Computed values

r2SCAN+rVV10 predicts that triclinic Na6Zn4O6(O2) (P-1) has a formation energy from the elements of -1.46 eV per atom.
r2SCAN gives LiCoRuO4 (Imma) a formation energy from the elements of -1.41 eV per atom.
r2SCAN+rVV10 gives rhombohedral Mg2Ga2TeSeBr4 (R3m) a formation energy from the elements of -1.23 eV per atom.
HSE06 predicts that tetragonal LuGeS (P4/nmm) has a formation energy from the elements of -1.40 eV per atom.
r2SCAN predicts that trigonal In5GaAs6 (indium gallium arsenide) (P3m1) has a formation energy from the elements of -0.37 eV per atom.
r2SCAN gives triclinic Ga3BN4 (P1) (NM calculation) a formation energy from the elements of -0.63 eV per atom.
rSCAN predicts that rhombohedral PtS (platinum sulfide) (R3m) (remark: doubtful: it includes the strain energy of another functional's geometry) has a formation energy from the elements of -0.15 eV per atom. Measurements on PtS (cooperite, P42/mmc) find a formation enthalpy of -81.6 kJ/mol.
r2SCAN predicts that cubic Au3Ge (gold germanide) (Pm-3m) has a formation energy from the elements of 0.17 eV per atom.
MS0 gives trigonal TaSn4S7Se3 (P3m1) (remark: doubtful: it includes the strain energy of another functional's geometry) a formation energy from the elements of -0.46 eV per atom.
r2SCAN gives Ti2VCoZnSi (P4/nmm) a formation energy from the elements of -0.42 eV per atom.
PBEsol gives trigonal ZrVN2 (zirconium vanadium nitride) (P3m1) a formation energy from the elements of -1.50 eV per atom.
r2SCANh predicts that monoclinic TiPoO4 (P21) has a formation energy from the elements of -2.12 eV per atom.
r2SCAN+rVV10 predicts that FeSeO4 (Cmcm) (remark: not the ground state) has a formation energy from the elements of -1.00 eV per atom.
r2SCAN predicts that cubic Sr4S3 (strontium sulfide) (I-43d) has a formation energy from the elements of -1.75 eV per atom.
r2SCAN+rVV10 predicts that tetragonal ThSiTe (I4/mmm) has a formation energy from the elements of -1.02 eV per atom.
BEEF-vdW gives Ta3Mo2CN4 (P3m1) a formation energy from the elements of -0.68 eV per atom.
PBEsol predicts that HgIn4P4Te (R3m) has a formation energy from the elements of -0.17 eV per atom.
r2SCAN+rVV10 gives monoclinic K2SiSe4 (C2/m) a formation energy from the elements of -0.97 eV per atom.
r2SCAN predicts that monoclinic intermetallic LaRuGa (C2/m) has a formation energy from the elements of -0.54 eV per atom.
r2SCAN predicts that tetragonal intermetallic BaSr4Ca (P4/mmm) has a formation energy from the elements of 0.01 eV per atom.
r2SCAN+rVV10 gives cubic ordered Ba0.25Sr0.75Cl2 (Pm-3m) a formation energy from the elements of -2.94 eV per atom.
r2SCAN+U+rVV10 gives trigonal KBiVCl6 (potassium bismuth vanadium chloride) (P-31c) a formation energy from the elements of -1.55 eV per atom.
PBEsol gives trigonal EuMn2Sb2 (europium manganese antimonide) (P3m1) a formation energy from the elements of -0.26 eV per atom.
r2SCAN+rVV10 predicts that Na2Ag2ThTe4 (C2/m) has a formation energy from the elements of -0.92 eV per atom.